r2SCAN+rVV10 gives Cs₅BaBr₆ (C2/m) a unit cell volume of 1086 Å³, a number of formula units Z of 2 and a volume per atom of 45.25 Å³.
r2SCAN predicts that MgAl₆O₁₀ (Cm) has a volume of the unit cell of 1273 Å³ and a number of atoms in the cell of 136.
PET-OMat-S (machine-learned potential) predicts that Cd₃Zn₅Se₄Te₄ (R3m) has a unit cell volume (hexagonal axes) of 1390 Å³ and a number of atoms in the cell of 48.
PBE gives MgPb (C2/m) a volume of the conventional unit cell (Z = 4) of 213.6 Å³.